Simulation summary

| Formula | Space group | Case | measured | Functional | Elastic Debye temperature [K] |
|---|---|---|---|---|---|
| NbZrCu2 | P4mm | - | - | PBEsol | 307.6 |
| IrAgBa2S4 | Amm2 | 2:2 superlattice | - | PBEsol | 217.4 |
| In3GaAlSb5 | Imm2 | - | - | PBEsol | 217.3 |
| Sc2YN | R-3m | - | - | HSE06 | 330.0 |
| KAuCdS2 | P2/c | on the lattice of KAuCdSe2 | - | PBEsol | 125.6 |
| Sc4As3Te | Cmmm | - | - | HSE06 | 400.2 |
| CsBr | P63/mmc | started as P63/mmc | CsBr (Pm-3m): Debye temperature 125 K (from measurements near half the Debye temperature) | PET-OMAD-S (machine-learned potential) | 101.4 |
| ordered SrMg0.5Cd1.5 | Cm | - | - | r2SCAN | 186.9 |
| AgY2Mg | P4mm | - | - | PBEsol | 222.8 |
| TaBiCa2O6 | C2/m | - | - | MACE-MPA-0 (machine-learned potential) | 385.7 |
| Zn2SnSiP4 | I-4 | - | - | LDA | 416.9 |
| HfCo3 | Pm-3m | - | - | PBEsol | 375.7 |
| MgCa4Se5 | R-3m | - | - | PBEsol | 336.8 |
| Cu2La2Mg2Si3Ge | C2 | - | - | PBEsol | 379.1 |
| RuMgTe | F-43m | - | - | PBEsol | 220.8 |
| TiTaHfSi6 | P2 | - | - | PBEsol | 574.7 |
| RhGdH6 | R-3m | - | - | PBEsol | 444.6 |
| SnSi11 | P-4m2 | - | - | GFN1-xTB (tight binding) | 465.7 |
| LaSH | P-6m2 | - | - | LDA | 410.5 |
| Lu3Ru2Zn4 | C2/m | - | - | PBEsol | 240.9 |
| AlGaMgSe2TeS | P1 | - | - | HSE06 | 250.3 |
| TaCoNiAl5 | Pmm2 | on the lattice of TaNbNiAl5 | - | PBEsol | 417.1 |